DFT results

RPBE gives Al2NP (R-3m) an energy of formation of -0.4 eV/atom.